Simulation summary

monoclinic YCBr (space group C2/m)
functional: r2SCAN with the coupling to phonons
γ (r2SCAN, with SOC correction if any): 2.98 mJ/(mol K²)

orthorhombic Nb3W (space group Immm)
functional: Eliashberg theory (on r2SCAN's linear response, with PBEsol's spin-orbit correction)
γ (r2SCAN, with SOC correction if any): 17.22 mJ/(mol K²)
anisotropic Eliashberg Tc (r2SCAN, with any spin-orbit correction): 5.5 K
electron-phonon coupling constant: 0.75
superconducting critical temperature Tc from the isotropic Eliashberg equations: 5.1 K
superconducting gap variation across the Fermi surface (r2SCAN, SOC-corrected where applicable): 40 %
r2SCAN London penetration depth λL in the clean limit, including any SOC correction: 38 nm

trigonal Al2Ti5N8H2 (space group P-3m1), spin-orbit: if heavy
functional: r2SCAN with the coupling to phonons
γ (r2SCAN, with SOC correction if any): 22.38 mJ/(mol K²)

rhombohedral Sc8N5 (space group R-3m)
functional: r2SCAN with the coupling to phonons
γ (r2SCAN, with SOC correction if any): 19.96 mJ/(mol K²)

orthorhombic CoBeB3 (space group Pmn21), spin-orbit: if heavy
functional: r2SCAN with the coupling to phonons
γ (r2SCAN, with SOC correction if any): 10.35 mJ/(mol K²)

TaNi3 (space group Pmmn)
functional: Eliashberg theory (on r2SCAN's linear response, with PBEsol's spin-orbit correction)
γ (r2SCAN, with SOC correction if any): 6.46 mJ/(mol K²)
anisotropic Eliashberg Tc (r2SCAN, with any spin-orbit correction): 0.0 K
electron-phonon coupling constant: 0.24
superconducting critical temperature Tc from the isotropic Eliashberg equations: 0.0 K
λ × mean-squared phonon energy from r2SCAN (SOC correction included, if any): 115 meV²
Allen-Dynes logarithmic average frequency ωln (r2SCAN, any SOC correction included): 19.2 meV

tetragonal Na4Sn (space group I4/m)
functional: Eliashberg theory (on r2SCAN's linear response, with PBEsol's spin-orbit correction)
γ (r2SCAN, with SOC correction if any): 2.43 mJ/(mol K²)
anisotropic Eliashberg Tc (r2SCAN, with any spin-orbit correction): 0.0 K
r2SCAN electron-phonon coupling constant λ including any spin-orbit correction: 0.12
Tc from the isotropic Eliashberg equations using r2SCAN with any SOC correction applied: 0.0 K
λ⟨ω²⟩: 24.8 meV²
Allen-Dynes logarithmic average frequency ωln (r2SCAN, any SOC correction included): 10.1 meV

BaZnGe3 (space group I4mm)
functional: r2SCAN with the coupling to phonons
γ (r2SCAN, with SOC correction if any): 5.56 mJ/(mol K²)